Simulation summary

Q: What does optB86b-vdW give for Pt3GeBi5 (space group P31m)?
A: The net moment is 0.00 μB/formula unit.

Task: estimate the r2SCAN+rVV10 result for TlAg2TcBr8 (space group P-1).
Answer: net magnetic moment 0.00 μB/formula unit

Task: estimate the r2SCAN result for Ra2CoNi4Ge4 (space group C2/m) (remark: the magnetic order is undecided).
Answer: net magnetic moment 1.62 μB per formula unit

Task: estimate the r2SCAN+rVV10 result for Ag2SiSe3 (space group P-1).
Answer: net moment 0.00 μB/formula unit